CrTi4TaO12 in Cmmm, no. 65 by hybrid DFT (HSE06) → total magnetic moment per formula unit 0.00 μB
K3Ba2UTe6 in C2/m, no. 12 by r2SCAN+rVV10 → total magnetic moment per formula unit 0.00 μB
UAsSe in P4/nmm, no. 129 by DFT-PBEsol → total magnetic moment per formula unit 2.22 μB
LiSm2YTe5 in P2/c, no. 13 by DFT (r2SCAN) (remark: 4f moments left out) → total magnetic moment per formula unit 0.00 μB
AuNi4 in Immm, no. 71 by DFT (r2SCAN) (remark: another spin order may be lower) → total magnetic moment per formula unit 2.84 μB
Ca9Pd in P6_3/mcm, no. 193 by DFT (r2SCAN) (remark: the magnetic order is undecided) → total magnetic moment per formula unit 0.00 μB
Ni6WO9 in R-3, no. 148 by r2SCAN+U → total magnetic moment per formula unit 0.00 μB
Co21Sn2B6 in Fm-3m by DFT (r2SCAN) → total magnetic moment per formula unit 26.80 μB
In4SbAs2P in P-42m, no. 111 by DFT (r2SCAN) → total magnetic moment per formula unit 0.00 μB
Ba4ZnO5 in Imm2, no. 44 by DFT (r2SCAN) → total magnetic moment per formula unit 0.00 μB
Pb2MnO3F in P4/nmm by PBE+U (remark: another spin order may be lower) → total magnetic moment per formula unit 4.00 μB
Ba3MoSe5 in P-62m, no. 189 by DFT (r2SCAN) → total magnetic moment per formula unit 0.00 μB
Zn3B7O13Cl in R3c by r2SCAN+rVV10 → total magnetic moment per formula unit 0.00 μB
PdBeSi in F-43m by DFT (r2SCAN) → total magnetic moment per formula unit 0.00 μB
Y2MgTe4 in Pnma, no. 62 by r2SCAN+rVV10 → total magnetic moment per formula unit 0.00 μB
Fe4Pd4Pt5 in I4/m by DFT-PBEsol (remark: another spin order may be lower) → total magnetic moment per formula unit 15.22 μB